First-principles data

We ran r2SCAN meta-GGA on Co7Ir in Fm-3m and found that its elongation of the equilibrium shape is 1, its flatness of the equilibrium shape is 1, its share of the equilibrium shape on its main form of face is 52 %, its mean surface energy of the equilibrium shape is 2.399 J/m², its formation energy of a 5 nm particle is 0.230 eV per atom and its sphericity of the equilibrium shape is 0.95.
We ran r2SCAN+rVV10 on CaAg₂Cd₁₀ in Fmmm and found that its elongation of the equilibrium shape is 1.02, its flatness of the equilibrium shape is 1.04, its share of the equilibrium shape on its main form of face is 35 %, its mean surface energy of the equilibrium shape is 0.89 J/m², its formation energy of a 5 nm particle is 0.021 eV per atom and its sphericity of the equilibrium shape is 0.97.
We ran r2SCAN+rVV10 on Bi4O4Se3 in Amm2 and found that its elongation of the equilibrium shape is 1.03.